Computed values

Calculations on double perovskite Ca₂InOsO₆ (at T = 600 K) with DFT-r2SCAN yield a grain-interior phonon thermal conductivity parallel to a at 100 nm grain size of 2.4 W/(m·K), a lattice thermal conductivity along the b axis within a single 100 nm grain of 2.5 W/(m·K) and a lattice thermal conductivity κ_L of an individual 100 nm crystallite along the c axis of 2.4 W/(m·K).